Computed values

| compound | space group | system | method | energy of the lowest bright exciton [eV] | refractive index at 589 nm with excitons |
|---|---|---|---|---|---|
| Na2LiRhH6 | P-3m1, trigonal | biaxial ε_∥ = +1.6%, (0001) plane | HSE06+BSE | 3.668 | 2.047 |
| PtS2O8 | C2/m, monoclinic | - | G0W0+BSE | 4.274 | 1.844 |